scheelite-type CaZnF4, vacancy on the Ca sublattice by r2SCAN with HSE06 band edges -> 0–0 transition energy for electron capture starting from charge state 0 6.45 eV, lattice relaxation energy for electron capture by the 0 charge state 3.10 eV, PL peak position for radiative electron capture by the 0 charge state 3.36 eV, emission bandwidth at room temperature for electron capture by a center of charge 0 1.10 eV
Pt2CuAl (P4/mmm, #123) by PBEsol + SOC -> (1/ρ)(dρ/dT) at room temperature 0.35 % per K, electrical resistivity at 77 K 2.5 μΩ cm, 8 nm wire resistivity at room temperature along the best of three axes 30 μΩ cm, current-weighted MFP at room temperature 18 nm, Drude momentum relaxation time at room temperature 25 fs, electron thermal conductivity ke at room temperature (WF law) 56 W/(m K)
AgAuF4 (I4/mcm) by DFT (r2SCAN) -> formation energy relative to the convex hull 0.0 meV per atom, E_coh 2.92 eV per atom, density 7.17 g cm⁻³, ΔEf with SOC -1.307 eV per atom
Ca5Ga2Sb6 (Pbam) by r2SCAN+rVV10 -> occupied Sb 5p band centre relative to the VBM -2.36 eV
FePd6Au3 (P2_1/m, #11) by DFT (r2SCAN) -> μ_Fe 3.57 μ_B
ordered In0.5Ga0.5N (Pmc2_1, #26), (010) slab, N-terminated, with Ga beneath by DFT (r2SCAN) -> shift of the outer N atoms toward the vacuum, relative to the slab midplane -0.03 Å
ordered In0.5Ga1.5O3 (Cm, #8), Ga-site Mg, crystallographic site 2a located at 0.49, 0, 0.52 by r2SCAN with HSE06 band edges (remark: The perfect crystal gains by a distortion that a defect or a carrier set off in another calculation, so it is probably unstable at 0 K, and these numbers are for the undistorted form) -> 0–0 transition energy for electron capture starting from charge state 0 1.81 eV, lattice relaxation energy for electron capture by the 0 charge state 1.06 eV, ⟨ħω⟩ (e⁻ capture, initial q = 0) 54 meV, emission bandwidth at room temperature for electron capture by a center of charge 0 0.64 eV
Ag2MgSnS4 (I-4), Al on Mg's site by r2SCAN with HSE06 band edges (remark: further charges may be stable) -> number of unpaired spins in charge state +1 0.00, number of unpaired spins in charge state 0 1
HfSe2S (P2_1/m, #11), (001) slab by r2SCAN+rVV10 -> surface formation energy 0.18 J m-2
Ta2VO6 (P-31m, #162) by r2SCAN+U -> rigidity modulus 77.4 GPa, elastic modulus (E) 196 GPa, transverse contraction ratio 0.27, density 7.96 g cm⁻³, inverse volume compressibility 125 GPa, universal anisotropy index A^U 0.64
ZnCd5SeSTe4 (P3m1), 1 + 1 superlattice by PET-OMat-S+D3(BJ) (machine-learned potential) -> bulk modulus 44 GPa
HfNi12Zn3 (Im-3m, #229) by DFT (r2SCAN) -> average volume per atom 11.4 A^3/atom
SiSe (Cmc21) by r2SCAN+rVV10 -> mean on-site interatomic force constant (IFC) for Si 240 N/m, mean on-site interatomic force constant (IFC) for Se 140 N/m
PtF4 (platinum tetrafluoride) (I4_1md, #109) by DD-RSH-CAM -> calculated lowest direct bandgap 5.423 eV
ZrSn3O8 (I-42m, #121) by DFT (r2SCAN) -> average ε∞ 4.745, directionally averaged long-wavelength refractive index 2.178, Δn (ne − no) -0.072
Ca2Rh3IrGe4 (P-4m2, #115) by DFT (r2SCAN) -> Ca 3d contribution to N(EF) in states per eV per Ca atom 0.19, Rh 4d contribution to N(EF) in states per eV per Rh atom 0.27, Ir 5d contribution to N(EF) in states per eV per Ir atom 0.27, Ge 4s contribution to N(EF) in states per eV per Ge atom 0.035, Ge 4p contribution to N(EF) in states per eV per Ge atom 0.19